crystal; space group; functional; result
Ce₅YS₆; C2/m; r2SCAN meta-GGA; unit-cell volume (Z = 2) 571.9 Å³
Zn₂OSe; P4/nmm; DFT-LDA; "unit-cell volume 113.2 Å³; number of formula units Z 2"
Au3Cu; Pm-3m; r2SCAN meta-GGA; unit-cell volume (4 atoms) 64.47 Å³
As₂O₂Se; I4/mmm; MACE-MPA-0 (machine-learned potential); "unit-cell volume 148.0 Å³; number of formula units Z 2"
Mg₈SeSTe₆; Pm; TPSS; "unit-cell volume 507.1 Å³; number of formula units Z 1"
Ga₃Al₃As₂N₄; Cm; PET-OMat-S (machine-learned potential); "unit-cell volume (24 atoms) 344.1 Å³; volume per atom 14.34 Å³"
SiAl₂; P6₂22; GGA-PBEsol; unit-cell volume (9 atoms) 140.1 Å³
FeRh₄Pt₅; Pmmm; r2SCAN meta-GGA; unit-cell volume (10 atoms) 144.6 Å³
YSc₃Cu₄; P4/mmm; r2SCAN meta-GGA; "unit-cell volume 143.3 Å³; number of formula units Z 1; volume per atom 17.91 Å³"
ScNb₂N₃; R3̄m; r2SCAN meta-GGA; "unit-cell volume (hexagonal axes) 193.1 Å³; number of atoms in the cell 18; volume per atom 10.73 Å³"
WTa₅Al₂; P4̄m2; PET-OMat-S (machine-learned potential); unit-cell volume (Z = 1) 138.2 Å³
HfTaSnTe₆; P3m1; rev-vdW-DF2; "unit-cell volume 267.2 Å³; number of atoms in the cell 9"